First-principles data

With hybrid DFT (HSE06), we obtain for LaLuO<sub>3</sub> (P-6m2, hexagonal) a cell volume (Z = 1) of 100.0 Å³.
Calculations on EuDyCuS<sub>3</sub> (Pnma, orthorhombic) with DFT (r2SCAN) yield a cell volume (Z = 4) of 508.6 Å³.
With SevenNet-l3i5 (machine-learned potential), we obtain for eta-AuSn<sub>4</sub> (Ccce, orthorhombic) a cell volume of 526.6 Å³ and a number of atoms in the cell of 20.
With PET-OMAD-S (machine-learned potential), we obtain for Rb<sub>2</sub>NbBr<sub>2</sub>I<sub>4</sub> (C2/m, monoclinic) a cell volume of 660.9 Å³ and a number of atoms in the cell of 18.
With rev-vdW-DF2, we obtain for ordered Cd<sub>0.75</sub>Zn<sub>0.25</sub>Se (P3m1, trigonal) a cell volume (8 atoms) of 224.9 Å³.
With GFN1-xTB (tight binding), we obtain for Ga<sub>4</sub>Al<sub>3</sub>PAs<sub>6</sub> (R3m, rhombohedral) a cell volume (hexagonal axes, 42 atoms) of 958.3 Å³ and a volume per atom of 22.82 Å³.
With DFT (r2SCAN), we obtain for Sr3AlHO4 (I4/mcm) a cell volume (36 atoms) of 507.2 Å³ and a volume per atom of 14.09 Å³.
Calculations on Lu2PN2 (I4/mmm) with DFT (r2SCAN) yield a cell volume of 157.9 Å³ and a number of formula units Z of 2.
Calculations on Ge<sub>4</sub>SbTe<sub>5</sub> (Immm, orthorhombic) with r2SCAN+rVV10 yield a cell volume (Z = 2) of 539.8 Å³.
Calculations on TiCr2C2Cl2 (P-3m1) with r2SCAN+rVV10 yield a cell volume of 95.83 Å³ and a number of formula units Z of 1.
Calculations on K3Ba4AgZr4Nb4O24 (P-43m) with DFT (r2SCAN) yield a cell volume of 552.8 Å³ and a number of atoms in the cell of 40.
With r2SCAN+rVV10, we obtain for CsV<sub>3</sub>Se<sub>3</sub> (P2<sub>1</sub>/m, monoclinic) a cell volume of 344.7 Å³ and a number of formula units Z of 2.
With rev-vdW-DF2, we obtain for W<sub>2</sub>GeSiO<sub>8</sub> (Pmmm, orthorhombic) a cell volume of 122.0 Å³ and a number of formula units Z of 1.
Calculations on BaSr<sub>2</sub>Au<sub>6</sub> (P6/mmm, hexagonal) with DFT (PBEsol) yield a cell volume (Z = 1) of 228.0 Å³.
With DFT (PBE), we obtain for WCrSiN (Pmm2, orthorhombic) a cell volume of 47.51 Å³ and a number of formula units Z of 1.
With DFT (PBEsol), we obtain for AgTl<sub>2</sub>GaF<sub>6</sub> (P-3m1, trigonal) a cell volume (Z = 1) of 184.5 Å³.